First-principles data

We ran r2SCAN+rVV10 on orthorhombic Ca5Sb2As2 (space group Cmce) and found that its average electron effective mass is 0.65 m_0.